Computed values

Q: What does DFT-r2SCAN give for Sc₂Pt₄AlSi₃ [P4̄m2]?
A: The mean Bader effective charge QB of Sc is 1.68 e, the mean Bader effective charge QB of Pt is -2.01 e, the mean Bader effective charge QB of Al is 2.13 e and the mean Bader effective charge QB of Si is 0.84 e.

Q: What does DFT-HSE06 give for Mg₃WN₄ [I4̄2m]?
A: The computed direct band gap is 4.43 eV, the computed band gap with SOC is 4.17 eV, the crystal density is 5.04 g cm⁻³ and the decomposition energy (negative if stable) is 40 meV/atom.

Task: estimate the r2SCAN+rVV10 result for amorphous B₂O₃-BaO-Al₂O₃ (molar ratio 61:30:9) (remark: a learned potential made the glass).
Answer: vibrational specific heat (harmonic, T = 100 K) 0.258 J/(g K), vibrational specific heat (harmonic, T = 150 K) 0.360 J/(g K), vibrational specific heat (harmonic, T = 200 K) 0.448 J/(g K), vibrational specific heat (harmonic, T = 250 K) 0.526 J/(g K), vibrational specific heat (harmonic, T = 300 K) 0.594 J/(g K) and vibrational specific heat (harmonic, T = 400 K) 0.704 J/(g K)

Task: estimate the DFT-r2SCAN result for LaNi₂RuGa₄ [R3̄m].
Answer: real part of the dielectric constant at a wavelength of 633 nm 0.55 and ε″(633 nm) 17